DFT results

SmCuS2 (P21/c, No. 14) by r2SCAN → effective mass of holes at an angle of 7° to [101] 0.38 m_0, effective mass of holes at an angle of 10° to [10−1] 1.3 m_0, hole eff. mass (b direction) 1.6 m_0
Co2AlSi(111) slab (Fm-3m, No. 225), terminated by Al over Co and, on the other side, terminated by Co over Si by r2SCAN → avg. surface energy γs 2.41 J m⁻², mean direction-averaged surface stress (tensile positive) 4.1 N/m
CaSO4 (calcium sulfate) (P6422, No. 181) by r2SCAN (remark: signs depend on the cell's orientation) → Pockels coefficient r41 -0.14 pm/V
half-Heusler TiPtGe by HISS → longitudinal sound speed in the polycrystalline material 5.313 km/s, transverse elastic wave velocity in the polycrystal 2.756 km/s, Debye characteristic temperature from elastic data 355.9 K